According to r2SCAN meta-GGA, Ag5VS4F2 [#38] has a stiffness matrix element C44 of 15.1 GPa, a stiffness matrix element C55 of 2.3 GPa and a stiffness matrix element C66 of 2.4 GPa.

According to r2SCAN+rVV10, Sr2Pd3Bi2 [C2/m] has a stiffness matrix element C11 of 93.5 GPa, a stiffness matrix element C12 of 63.0 GPa, a stiffness matrix element C13 of 37.5 GPa, a stiffness matrix element C22 of 96.5 GPa, a stiffness matrix element C23 of 48.0 GPa and a stiffness matrix element C33 of 116 GPa.